When LaPt3Al2 [P6/mmm] is calculated with r2SCAN, the bare conduction-electron plasma energy E_p is 5.75 eV, the smallest principal Drude plasma energy ħω_p is 3.74 eV, the lowest plasmon excitation energy is 12.30 eV, the Q_LSP (−ε′/ε″) at 633 nm is 0.31, the percentage of solar radiation absorbed by an opaque slab is 39 % and the T_lum (film thickness 10 nm) is 39 %.

When trigonal La₂NiPd₃Al₂ [P3m1] is calculated with r2SCAN, the bare conduction-electron plasma energy E_p is 4.62 eV, the smallest principal Drude plasma energy ħω_p is 3.49 eV, the lowest plasmon excitation energy is 12.17 eV, the Q_LSP (−ε′/ε″) at 633 nm is 0.12, the percentage of solar radiation absorbed by an opaque slab is 40 % and the T_lum (film thickness 10 nm) is 35 %.

When monoclinic TlOsOBr₄ [C2/m] is calculated with r2SCAN+rVV10, the bare conduction-electron plasma energy E_p is 2.29 eV, the smallest principal Drude plasma energy ħω_p is 0.87 eV, the lowest plasmon excitation energy is 2.94 eV, the transparency bandwidth above the plasmon resonance is 0.00 eV, the percentage of solar radiation absorbed by an opaque slab is 67 % and the T_lum (film thickness 10 nm) is 76 %.

We ran r2SCAN on monoclinic Pt₂Ag₄Au₅ [C2/m] and found that its bare conduction-electron plasma energy E_p is 6.25 eV, its smallest principal Drude plasma energy ħω_p is 5.59 eV, its Q_LSP (−ε′/ε″) at 633 nm is 0.86, its percentage of solar radiation absorbed by an opaque slab is 28 %, its T_lum (film thickness 10 nm) is 33 % and its spectral width of the indefinite-permittivity range is 0.00 eV.

We ran r2SCAN on rhombohedral SrNi₄Sb₂ [R3̄m] and found that its bare conduction-electron plasma energy E_p is 3.60 eV, its smallest principal Drude plasma energy ħω_p is 1.26 eV, its lowest plasmon excitation energy is 14.07 eV, its Q_LSP (−ε′/ε″) at 633 nm is 0.28, its percentage of solar radiation absorbed by an opaque slab is 46 % and its T_lum (film thickness 10 nm) is 41 %.

When cubic UNi₄Sn [F4̄3m] is calculated with r2SCAN, the bare conduction-electron plasma energy E_p is 1.74 eV, the lowest plasmon excitation energy is 15.43 eV, the percentage of solar radiation absorbed by an opaque slab is 44 %, the T_lum (film thickness 10 nm) is 17 % and the mean ε2 over 800–2500 nm (interband only, no Drude term) is 40.

We ran r2SCAN on orthorhombic Ca₂Ag₄Zn₅ [Fmmm] and found that its bare conduction-electron plasma energy E_p is 5.28 eV, its smallest principal Drude plasma energy ħω_p is 5.02 eV, its lowest plasmon excitation energy is 9.02 eV, its Q_LSP (−ε′/ε″) at 633 nm is 0.87, its percentage of solar radiation absorbed by an opaque slab is 27 % and its T_lum (film thickness 10 nm) is 32 %.

When hexagonal Sc₄PbC₂Bi [P6̄m2] is calculated with r2SCAN, the bare conduction-electron plasma energy E_p is 4.39 eV, the smallest principal Drude plasma energy ħω_p is 0.89 eV, the lowest plasmon excitation energy is 13.82 eV, the percentage of solar radiation absorbed by an opaque slab is 46 % and the spectral width of the indefinite-permittivity range is 0.31 eV.

We ran r2SCAN on VMoRh [P4/nmm] and found that its bare conduction-electron plasma energy E_p is 4.58 eV, its smallest principal Drude plasma energy ħω_p is 3.13 eV, its lowest plasmon excitation energy is 11.89 eV, its percentage of solar radiation absorbed by an opaque slab is 34 %, its T_lum (film thickness 10 nm) is 10 % and its spectral width of the indefinite-permittivity range is 0.00 eV.

When monoclinic Ba₂Mg₃Ag₂ [C2/m] is calculated with r2SCAN, the bare conduction-electron plasma energy E_p is 3.73 eV, the smallest principal Drude plasma energy ħω_p is 3.06 eV, the lowest plasmon excitation energy is 8.44 eV, the Q_LSP (−ε′/ε″) at 633 nm is 0.83, the percentage of solar radiation absorbed by an opaque slab is 30 % and the T_lum (film thickness 10 nm) is 35 %.

We ran r2SCAN on trigonal Y₂Au₂GeSi [P3m1] and found that its bare conduction-electron plasma energy E_p is 2.11 eV, its smallest principal Drude plasma energy ħω_p is 1.57 eV, its lowest plasmon excitation energy is 14.46 eV, its Q_LSP (−ε′/ε″) at 633 nm is 0.04, its percentage of solar radiation absorbed by an opaque slab is 45 % and its T_lum (film thickness 10 nm) is 20 %.

When Mg4RhCu [I422] is calculated with r2SCAN, the bare conduction-electron plasma energy E_p is 3.34 eV, the smallest principal Drude plasma energy ħω_p is 2.79 eV, the lowest plasmon excitation energy is 9.94 eV, the Q_LSP (−ε′/ε″) at 633 nm is 0.55, the percentage of solar radiation absorbed by an opaque slab is 30 % and the T_lum (film thickness 10 nm) is 26 %.

When orthorhombic Ca₂Pd₄Sn₃ [Cmce] is calculated with r2SCAN, the bare conduction-electron plasma energy E_p is 4.05 eV, the smallest principal Drude plasma energy ħω_p is 3.77 eV, the lowest plasmon excitation energy is 12.44 eV, the Q_LSP (−ε′/ε″) at 633 nm is 0.88, the percentage of solar radiation absorbed by an opaque slab is 34 % and the T_lum (film thickness 10 nm) is 42 %.

We ran r2SCAN on orthorhombic Mg₂Pd₅P [Pbam] and found that its bare conduction-electron plasma energy E_p is 3.53 eV, its smallest principal Drude plasma energy ħω_p is 3.03 eV, its lowest plasmon excitation energy is 16.18 eV, its Q_LSP (−ε′/ε″) at 633 nm is 0.22, its percentage of solar radiation absorbed by an opaque slab is 40 % and its T_lum (film thickness 10 nm) is 22 %.

When tetragonal Pd₆Ga₂Al [P4₂/mnm] is calculated with r2SCAN, the bare conduction-electron plasma energy E_p is 5.28 eV, the smallest principal Drude plasma energy ħω_p is 4.79 eV, the Q_LSP (−ε′/ε″) at 633 nm is 0.60, the percentage of solar radiation absorbed by an opaque slab is 32 %, the T_lum (film thickness 10 nm) is 34 % and the spectral width of the indefinite-permittivity range is 0.00 eV.

When tetragonal LaHfGe [I4/mmm] is calculated with r2SCAN, the bare conduction-electron plasma energy E_p is 2.90 eV, the smallest principal Drude plasma energy ħω_p is 1.74 eV, the lowest plasmon excitation energy is 14.21 eV, the percentage of solar radiation absorbed by an opaque slab is 52 %, the T_lum (film thickness 10 nm) is 29 % and the spectral width of the indefinite-permittivity range is 0.00 eV.

We ran r2SCAN on tetragonal SrCaRh₂Si₂ [P4mm] and found that its bare conduction-electron plasma energy E_p is 3.69 eV, its smallest principal Drude plasma energy ħω_p is 3.39 eV, its lowest plasmon excitation energy is 8.47 eV, its Q_LSP (−ε′/ε″) at 633 nm is 0.13, its percentage of solar radiation absorbed by an opaque slab is 50 % and its T_lum (film thickness 10 nm) is 40 %.

We ran r2SCAN on cubic ZrTaAl₄ [F4̄3m] and found that its bare conduction-electron plasma energy E_p is 4.23 eV, its lowest plasmon excitation energy is 17.38 eV, its percentage of solar radiation absorbed by an opaque slab is 44 %, its T_lum (film thickness 10 nm) is 19 % and its mean ε2 over 800–2500 nm (interband only, no Drude term) is 33.

When orthorhombic Ti₆NbIr₅ [Immm] is calculated with r2SCAN, the bare conduction-electron plasma energy E_p is 4.04 eV, the smallest principal Drude plasma energy ħω_p is 3.20 eV, the lowest plasmon excitation energy is 12.56 eV, the percentage of solar radiation absorbed by an opaque slab is 39 %, the T_lum (film thickness 10 nm) is 14 % and the spectral width of the indefinite-permittivity range is 0.00 eV.

When hexagonal Zr₅Ti [P6̄2m] is calculated with r2SCAN, the bare conduction-electron plasma energy E_p is 2.70 eV, the smallest principal Drude plasma energy ħω_p is 2.52 eV, the lowest plasmon excitation energy is 9.42 eV, the Q_LSP (−ε′/ε″) at 633 nm is 0.07, the percentage of solar radiation absorbed by an opaque slab is 37 % and the T_lum (film thickness 10 nm) is 16 %.

We ran r2SCAN on Ba2Au6AlSi [Immm] and found that its bare conduction-electron plasma energy E_p is 4.42 eV, its smallest principal Drude plasma energy ħω_p is 4.36 eV, its lowest plasmon excitation energy is 10.26 eV, its Q_LSP (−ε′/ε″) at 633 nm is 0.34, its percentage of solar radiation absorbed by an opaque slab is 41 % and its T_lum (film thickness 10 nm) is 42 %.

When orthorhombic Y₃Ru [Pnma] is calculated with r2SCAN, the bare conduction-electron plasma energy E_p is 1.88 eV, the smallest principal Drude plasma energy ħω_p is 1.76 eV, the lowest plasmon excitation energy is 12.08 eV, the percentage of solar radiation absorbed by an opaque slab is 44 %, the T_lum (film thickness 10 nm) is 22 % and the spectral width of the indefinite-permittivity range is 0.00 eV.

We ran r2SCAN on Ca3Pt2Ga3 [Cmcm] and found that its bare conduction-electron plasma energy E_p is 3.21 eV, its smallest principal Drude plasma energy ħω_p is 1.57 eV, its lowest plasmon excitation energy is 12.60 eV, its Q_LSP (−ε′/ε″) at 633 nm is 0.30, its percentage of solar radiation absorbed by an opaque slab is 39 % and its T_lum (film thickness 10 nm) is 37 %.

We ran r2SCAN on orthorhombic Sc₂GaGe [Amm2] and found that its bare conduction-electron plasma energy E_p is 3.63 eV, its smallest principal Drude plasma energy ħω_p is 2.23 eV, its lowest plasmon excitation energy is 15.17 eV, its percentage of solar radiation absorbed by an opaque slab is 52 %, its T_lum (film thickness 10 nm) is 29 % and its spectral width of the indefinite-permittivity range is 0.00 eV.

We ran r2SCAN on cubic MgNi₃B [Pm3̄m] and found that its bare conduction-electron plasma energy E_p is 3.85 eV, its lowest plasmon excitation energy is 16.24 eV, its Q_LSP (−ε′/ε″) at 633 nm is 0.50, its percentage of solar radiation absorbed by an opaque slab is 41 %, its T_lum (film thickness 10 nm) is 33 % and its mean ε2 over 800–2500 nm (interband only, no Drude term) is 35.

When CsCl-type ScAl is calculated with r2SCAN, the bare conduction-electron plasma energy E_p is 3.66 eV, the lowest plasmon excitation energy is 14.55 eV, the Q_LSP (−ε′/ε″) at 633 nm is 0.04, the percentage of solar radiation absorbed by an opaque slab is 44 %, the T_lum (film thickness 10 nm) is 17 % and the mean ε2 over 800–2500 nm (interband only, no Drude term) is 18.

When La3IrPd2Sn3 [P-62m] is calculated with r2SCAN, the bare conduction-electron plasma energy E_p is 2.62 eV, the smallest principal Drude plasma energy ħω_p is 2.29 eV, the lowest plasmon excitation energy is 13.11 eV, the percentage of solar radiation absorbed by an opaque slab is 51 %, the T_lum (film thickness 10 nm) is 24 % and the spectral width of the indefinite-permittivity range is 0.00 eV.

When hexagonal Fe₆ZnGe [P6̄m2] is calculated with r2SCAN, the bare conduction-electron plasma energy E_p is 4.36 eV, the smallest principal Drude plasma energy ħω_p is 3.82 eV, the lowest plasmon excitation energy is 17.03 eV, the Q_LSP (−ε′/ε″) at 633 nm is 0.09, the percentage of solar radiation absorbed by an opaque slab is 39 % and the T_lum (film thickness 10 nm) is 21 %.

When orthorhombic Ag₂AuGa [Pnma] is calculated with r2SCAN, the bare conduction-electron plasma energy E_p is 5.90 eV, the smallest principal Drude plasma energy ħω_p is 5.39 eV, the Q_LSP (−ε′/ε″) at 633 nm is 1.0, the percentage of solar radiation absorbed by an opaque slab is 23 %, the T_lum (film thickness 10 nm) is 28 % and the spectral width of the indefinite-permittivity range is 0.00 eV.

When orthorhombic Hf₂PdGa [Amm2] is calculated with r2SCAN, the bare conduction-electron plasma energy E_p is 3.86 eV, the smallest principal Drude plasma energy ħω_p is 2.92 eV, the lowest plasmon excitation energy is 14.67 eV, the percentage of solar radiation absorbed by an opaque slab is 44 %, the T_lum (film thickness 10 nm) is 29 % and the spectral width of the indefinite-permittivity range is 0.00 eV.

When rhombohedral CaIr₃Ge₇ [R3̄c] is calculated with r2SCAN, the bare conduction-electron plasma energy E_p is 2.63 eV, the smallest principal Drude plasma energy ħω_p is 2.02 eV, the lowest plasmon excitation energy is 18.65 eV, the percentage of solar radiation absorbed by an opaque slab is 51 %, the T_lum (film thickness 10 nm) is 21 % and the spectral width of the indefinite-permittivity range is 0.00 eV.

We ran r2SCAN on Y8AsP3S4 [R-3m] and found that its bare conduction-electron plasma energy E_p is 4.79 eV, its smallest principal Drude plasma energy ħω_p is 4.60 eV, its lowest plasmon excitation energy is 1.83 eV, its transparency bandwidth above the plasmon resonance is 0.37 eV, its percentage of solar radiation absorbed by an opaque slab is 48 % and its T_lum (film thickness 10 nm) is 82 %.